When Hf2Al2C (space group R-3m) is calculated with r2SCAN, the volume of the conventional unit cell (hexagonal axes) is 266.1 Å³ and the number of formula units Z is 3. When triclinic K2MnHgCl6 (space group P-1) is calculated with PET-OMat-S (machine-learned potential) (remark: not the ground state), the unit cell volume (Z = 1) is 274.1 Å³. When monoclinic Ru2Ge3 (space group C2/c) is calculated with r2SCAN, the volume of the conventional unit cell (Z = 4) is 339.8 Å³ and the volume per atom is 16.99 Å³. When hexagonal TiCoSi (space group P-62m) is calculated with MACE-MPA-0 (machine-learned potential), the volume of the unit cell is 116.4 Å³, the number of formula units Z is 3 and the volume per atom is 12.94 Å³. When trigonal GaSc3N3As (space group P3m1) is calculated with WC, the unit cell volume (Z = 1) is 128.1 Å³. We ran MACE-MPA-0 (machine-learned potential) on tetragonal CaCoNiAs2 (space group I-4m2) and found that its unit-cell volume (10 atoms) is 165.9 Å³. When Ta (space group Im-3m) is calculated with r2SCAN, the volume of the conventional unit cell (2 atoms) is 36.09 Å³ and the volume per atom is 18.05 Å³. When trigonal MgGeN2 (space group P3m1) is calculated with PET-MAD-S 1.6 (machine-learned potential), the unit cell volume (4 atoms) is 47.82 Å³. We ran MACE-MPA-0 (machine-learned potential) on orthorhombic HfZrTiGeO8 (space group Pmmm) and found that its unit cell volume is 139.4 Å³ and its number of atoms in the cell is 12. We ran r2SCAN on orthorhombic NiGe2 (space group Pnnm) and found that its conventional cell volume is 91.91 Å³ and its number of formula units Z is 2. When monoclinic KNaZrTe3 (space group P21) is calculated with r2SCAN+rVV10, the unit cell volume (12 atoms) is 430.6 Å³. When rhombohedral Nb2Zr2CN3 (space group R-3m) is calculated with PET-MAD-S 1.6 (machine-learned potential), the unit cell volume (hexagonal axes, Z = 3) is 280.6 Å³ and the volume per atom is 11.69 Å³. We ran HSE06 on orthorhombic LuY2O4I (space group Amm2) and found that its cell volume is 558.4 Å³, its number of formula units Z is 4 and its volume per atom is 17.45 Å³. When SiPb (space group F-43m) is calculated with PBEsol, the cell volume V (Z = 4) is 237.1 Å³. We ran PBE on tetragonal NbW2CrAs2 (space group P4mm) and found that its volume of the unit cell is 95.70 Å³, its number of formula units Z is 1 and its volume per atom is 15.95 Å³. We ran PET-OMAD-S+D3(BJ) (machine-learned potential) on wurtzite ZnS (space group P63mc) and found that its volume of the conventional unit cell is 74.74 Å³ and its number of formula units Z is 2. We ran MS-B86bl on LiCdAs (space group P63mc) and found that its cell volume V is 124.9 Å³, its number of atoms in the cell is 6 and its volume per atom is 20.82 Å³. We ran r2SCAN on BC2N (space group P3m1) and found that its unit cell volume (Z = 1) is 23.32 Å³. When monoclinic Ag6Ge2O7 (space group P21) is calculated with PBEsol, the unit cell volume is 856.7 Å³ and the number of formula units Z is 4. When triclinic Ca2Hf3O8 (space group P-1) is calculated with HSE06, the unit cell volume (26 atoms) is 345.8 Å³ and the volume per atom is 13.30 Å³. When NdTe2 (space group P4/nmm) is calculated with RPBE, the unit cell volume is 192.6 Å³ and the number of formula units Z is 2. When tetragonal CSn9 (space group I-4) is calculated with PBEsol, the unit cell volume is 597.5 Å³, the number of atoms in the cell is 20 and the volume per atom is 29.87 Å³. When trigonal Hf2CN4 (space group P-3m1) is calculated with BEEF-vdW, the unit cell volume (7 atoms) is 87.36 Å³ and the volume per atom is 12.48 Å³. When monoclinic YFCl2 (space group C2/c) is calculated with r2SCAN, the unit cell volume is 328.8 Å³, the number of formula units Z is 4 and the volume per atom is 20.55 Å³.